IrCoLa₂N [P4/mmm, #123] by r2SCAN → net spin moment 0.00 μB/atom
RhNiAg₂O₄ [P2/m, #10] by r²SCAN+U → net spin moment 0.12 μB/atom